Computed values

When CuBC4N4 (No. 215) (-1.2% isotropic strain within the (111) plane) is calculated with N12, the min. optical phonon freq. at Γ (imag. as negative) is 91.18 cm-1, the orientationally averaged electronic relative permittivity ε_r,∞ is 2.967, the n_avg (long-wavelength limit, mean over directions) is 1.722 and the double refraction (n_e − n_o) is 0.016.
We ran r2SCAN with HSE06 band edges on substitutional aluminum on the tin site (Al_Sn) in SrSnV2O8 (No. 15) (growth conditions most conducive to defect formation) and found that its defect formation energy of the -1 charge state for E_F at the valence band edge is 3.10 eV.
We ran r2SCAN+rVV10 with HSE06 band edges on spinel-structured MgGa2O4(001) covered by Pt(111) and found that its n-type Schottky barrier is 2.44 eV.
We ran r²SCAN on TlCaO2Br (P21/m) and found that its E_hull is 24 meV atom⁻¹, its cohesive energy is 3.95 eV per atom, its ρ_calc is 5.28 g/cm3 and its spin-orbit-corrected formation energy per atom is -1.700 eV per atom.
When Y2ScMg (Cmmm) is calculated with r²SCAN, the ρ × λ (worst axis) is 28.2 ×10⁻¹⁶ Ω m².
When Hf5Fe4Pd (No. 123) is calculated with r²SCAN, the stiffness matrix element C11 is 257 GPa, the stiffness matrix element C12 is 94.9 GPa, the stiffness matrix element C13 is 98.8 GPa, the stiffness matrix element C33 is 280 GPa, the stiffness matrix element C44 is 57.5 GPa and the stiffness matrix element C66 is 63.5 GPa.
We ran r2SCAN+rVV10 with HSE06 band edges on AlN(10-10) on top of AlF3(01-12) and found that its VBO (AlN − AlF3) is 4.26 eV and its CBO (AlN − AlF3) is -0.838 eV.
When the phosphorus-phosphorus pair (P_Si–P_Si) in HfSiO4 (No. 141) is calculated with HSE06 (remark: some electrons of P_Si–P_Si(-6) may be the host's own; P_Si–P_Si(-6) may not be converged; the host may rearrange around P_Si–P_Si(-6); some electrons of P_Si(-3) may be the host's own), the binding energy for P_Si^{3-} + P_Si^{3-} → (P_Si-P_Si)^{6-} (energy released on pairing) is -0.91 eV.
We ran HSE06 on substitutional magnesium on the aluminum site (Mg_Al) in monoclinic Y4Al2O9 (4e site (0.35, 0.68, 0.89)) and found that its (−/+) level relative to the valence band maximum is 1.15 eV and its (−/+) level's depth below the conduction band minimum is 4.89 eV.
When Nb(110)/BaAgP(11-20) is calculated with r2SCAN+rVV10, the d_min (film–substrate) is 2.54 Å and the interface dipole Δ is 1.87 eV.
We ran r2SCAN+rVV10 on Ca4Sb2O(001)/Si(111) and found that its d_min (film–substrate) is 2.73 Å.
When CsK2 (No. 194) is calculated with r²SCAN (remark: metallic, and in good metals electrons carry most of the heat), the Pugh's ductility index (B/G) is 2.15, the v_l is 1.87 km/s, the transverse speed of sound is 1.00 km/s, the mean sound speed is 1.12 km/s, the T_Debye is 74 K and the minimal lattice thermal conductivity (k_min) is 0.11 W/m-K.
We ran r²SCAN on AlRhF6 (No. 148) and found that its shear modulus is 50.8 GPa, its Young's modulus (Y) is 117 GPa, its Poisson's ratio (μ) is 0.15, its ρ_calc is 4.56 g/cm3, its bulk modulus is 50.9 GPa and its universal elastic anisotropy index is 3.3.
We ran r2SCAN with HSE06 band edges on interstitial O in Sr3ZnPdO6 (R-3c) and found that its (0/+) level relative to the valence band maximum is 0.94 eV, its (0/+) level's depth below the conduction band minimum is 2.89 eV, its (−/0) level relative to the valence band maximum is 2.63 eV, its (−/0) level's depth below the conduction band minimum is 1.20 eV, its (2−/−) level relative to the valence band maximum is 2.72 eV and its (2−/−) level's depth below the conduction band minimum is 1.10 eV.
When BeB2O4 (No. 9) is calculated with HSE06, the Heyd–Scuseria–Ernzerhof (HSE06) bulk modulus B is 253 GPa, the shear modulus (HSE06) is 181 GPa and the HSE06 Young's modulus is 439 GPa.
We ran r2SCAN+rVV10 on Ta5S8 (No. 12) and found that its ρ_calc is 8.26 g/cm3.
We ran r²SCAN on Ti4C3F (No. 194) and found that its magnetic moment per atom is 0.00 μB per atom.
When Fdd2 Au2O3(100) on P63/mmc MoSe2(0001) is calculated with r2SCAN+rVV10 with HSE06 band edges, the VBO (Au2O3 − MoSe2) is -1.16 eV and the CBO (Au2O3 − MoSe2) is -0.0599 eV.
We ran r2SCAN+rVV10 with HSE06 band edges on a Ga(111)/InAs(110) stack (remark: this method failed a lab check: a barrier's change between two metals on one substrate) and found that its n-type Schottky barrier is -0.185 eV and its p-type Schottky barrier is 0.476 eV.
We ran r2SCAN+rVV10 with HSE06 band edges on an Ag(100)/Cu3NbS4(100) stack, lattice match 4 (remark: this method failed a lab check: a barrier's change between two metals on one substrate) and found that its n-type Schottky barrier is 0.621 eV and its p-type Schottky barrier is 1.96 eV.
When GeIrTe (No. 14) is calculated with HSE06+SOC, the n_i(600 K) is 2.4e+14 cm⁻³ and the n_i(900 K) is 5.1e+16 cm⁻³.
When a Ti5Si4(110) slab (No. 92) (terminated by Ti5Si4 over 2 Si) is calculated with r²SCAN, the E_vac − E_F is 4.59 eV.
We ran r²SCAN on LaPdAl4 (Cmcm) and found that its Pd quadrupolar coupling magnitude is 31.8 MHz and its highest nuclear quadrupole resonance frequency of palladium is 8.58 MHz.
We ran HSE06 on Ac2PaPuN6 (No. 14) and found that its calculated smallest direct gap is 1.93 eV.